DFT-r2SCAN run on LaAu2Zn3 (P6/mmm) (remark: metallic, and in good metals electrons carry most of the heat) finished: κ_e (Wiedemann–Franz, 300 K) = 22 W/m·K, ratio of bulk modulus to shear modulus = 2.67, longitudinal speed of sound = 3.76 km s⁻¹, transverse elastic wave velocity v_t = 1.88 km s⁻¹, average speed of sound = 2.11 km s⁻¹, Debye temperature = 235 K, κ_min = 0.58 W/m·K
DFT-HSE06 run on Rb3LaNp2O9 (P-3m1, no. 164) finished: computed E_g (direct) = 3.66 eV
r2SCAN+rVV10 run on PdPtSn2S8 (P-1, no. 2) (remark: doubtful: it includes the strain energy of another functional's geometry) finished: mixing energy relative to PdSnS4 and PtSnS4 in the C2/m structure = 0.064 meV atom⁻¹
DFT-r2SCAN run on KTe3O6F (R-3) finished: computed E_g (direct) = 3.70 eV, computed band gap with SOC = 3.63 eV
DFT-HSE06 run on amorphous HfSiO4, Pb on Hf's site, mean over sites (remark: this method failed its lab check; a learned potential made the glass) finished: charge-state transition level (1−/0) referenced to the VBM = 2.59 eV, charge-state transition level (1−/0) under the CBM = 3.35 eV, charge-state transition level (2−/1−) referenced to the VBM = 2.04 eV, charge-state transition level (2−/1−) under the CBM = 3.90 eV, charge-state transition level (2−/0) referenced to the VBM = 2.31 eV, charge-state transition level (2−/0) under the CBM = 3.63 eV
r2SCAN with HSE06's shift run on amorphous Ti30Si26Ta25Nb19 oxide (remark: a learned potential made the glass) finished: computed band gap energy by the Tauc method = 4.361 eV, n(633 nm) = 1.982
r2SCAN+rVV10 run on KAgHgBr5 (C2/c, no. 15) finished: main component V_zz of the EFG tensor at K = 1.16 ×10²¹ V/m², quadrupole asymmetry parameter for potassium = 0.93, K quadrupolar coupling constant C_Q (absolute value) = 1.70 MHz, maximum potassium nuclear quadrupole resonance (NQR) frequency = 0.963 MHz, quadrupole asymmetry parameter for silver = 0.88
r2SCAN+rVV10 shifted to the HSE06 gap run on PuI2Cl (Immm, no. 71) finished: computed optical absorption onset relative to E_g = 0.79 eV, direct absorption onset at α = 10 μm⁻¹ = 3.39 eV, linear absorption coefficient (direct transitions, 589 nm) = 0.00 per μm, ideal solar cell efficiency for a 0.5 μm thick absorber with direct absorption only = 2.1 %